First-principles data

| compound | space group | theory | result |
|---|---|---|---|
| C24H30N4O6P2 | P-1 | r2SCAN+rVV10 | stiffness coefficient c45 5.2 GPa; stiffness coefficient c46 3.2 GPa; stiffness coefficient c56 4.1 GPa |
| monoclinic LaSc5Sb6 | C2/m, No. 12 | r2SCAN+rVV10 | stiffness coefficient c11 116 GPa; stiffness coefficient c12 37.3 GPa; stiffness coefficient c13 50.5 GPa; stiffness coefficient c22 118 GPa; stiffness coefficient c23 51.2 GPa; stiffness coefficient c33 104 GPa |
| Ca2AgGa | Amm2 | r²SCAN | stiffness coefficient c11 63.7 GPa; stiffness coefficient c12 34.2 GPa; stiffness coefficient c13 34.1 GPa; stiffness coefficient c22 38.3 GPa; stiffness coefficient c23 29.6 GPa; stiffness coefficient c33 54.9 GPa |
| orthorhombic La3In3Al2 | Cmcm, No. 63 | r²SCAN | stiffness coefficient c44 27.2 GPa; stiffness coefficient c55 55.9 GPa; stiffness coefficient c66 38.9 GPa |
| triclinic C12H10I3N2Sb | P-1, No. 2 | r2SCAN+rVV10 | stiffness coefficient c44 4.7 GPa; stiffness coefficient c55 3.0 GPa; stiffness coefficient c66 30.9 GPa; stiffness coefficient c14 -0.4 GPa; stiffness coefficient c15 -0.6 GPa; stiffness coefficient c16 28.0 GPa |
| tetragonal Ba3CaSe4 | P4/mmm, No. 123 | r2SCAN+rVV10 | stiffness coefficient c11 73.4 GPa; stiffness coefficient c12 39.1 GPa; stiffness coefficient c13 14.3 GPa; stiffness coefficient c33 100 GPa; stiffness coefficient c44 17.4 GPa; stiffness coefficient c66 42.1 GPa |
| CuMoTeO6 | P21212 | r2SCAN+rVV10 | stiffness coefficient c44 20.9 GPa; stiffness coefficient c55 24.5 GPa; stiffness coefficient c66 59.0 GPa |
| monoclinic LaRuGe2 | P21/m, No. 11 | r²SCAN | stiffness coefficient c44 46.9 GPa; stiffness coefficient c55 51.7 GPa; stiffness coefficient c66 50.9 GPa; stiffness coefficient c15 -10.7 GPa; stiffness coefficient c25 13.6 GPa; stiffness coefficient c35 -20.9 GPa |